Computed values

Within r2SCAN+rVV10, Pnma Cr3C(010) on P-6m2 InSe(0001) (remark: this method failed a lab check: work of separation) is found to have a work of separation of 2.29 J/m².
MgI2(01-11) (P-3m1) grown on Sc2Se3(001) (Fddd) was studied in r2SCAN+rVV10, where its work of separation equals 0.336 J/m², its shortest distance across equals 2.58 Å and its interface dipole equals -0.374 eV.
TiB2(0001) (P6/mmm) grown on CaSO4(001) (Cmcm) was studied in r2SCAN+rVV10 (remark: this method failed a lab check: work of separation), where its work of separation equals 0.893 J/m².
Within r2SCAN+rVV10, P-3m1 La2O3(0001) on Fm-3m Be2C(111) is found to have a work of separation of 1.19 J/m², a shortest distance across of 1.62 Å and an interface dipole of -1.36 eV.
Within r2SCAN+rVV10, Im-3m Li(110) on I-4 Ni3P(100), fit 2 is found to have a work of separation of 2.46 J/m², a shortest distance across of 2.37 Å and a contact potential of -1.48 eV.
KCl(100) (Fm-3m) grown on SrTiO3(100) (Pm-3m) was studied in r2SCAN+rVV10, where its work of separation equals 0.380 J/m², its shortest distance across equals 2.67 Å and its interface dipole equals -0.441 eV.
C(0001) (P63/mmc) grown on LaPd3(100) (Pm-3m) was studied in r2SCAN+rVV10, where its work of separation equals 0.791 J/m², its shortest distance across equals 2.90 Å and its contact potential equals 1.24 eV.
Fm-3m PbS(111) on R-3m Bi2Te3(0001) was studied in r2SCAN+rVV10, where its work of separation equals 0.31 J/m² and its shortest distance across equals 3.50 Å.